{"compound": "ilmenite-type NiMnO3", "space_group": "R-3", "system": "transition: Curie", "experimental value": "Curie temperature 435 K", "method": "HSE06 fit to orders, Monte Carlo", "Curie temperature by the fit to orders in HSE06 [K]": 234}